Calculated properties

DFT-LDA run on ZnWO4 (C2/c) finished: unit-cell volume = 261.6 Å³, number of formula units Z = 4, volume per atom = 10.90 Å³
r2SCAN+rVV10 run on NaBe2(BO3)Cl2 (R32) finished: unit-cell volume (hexagonal axes, Z = 3) = 396.1 Å³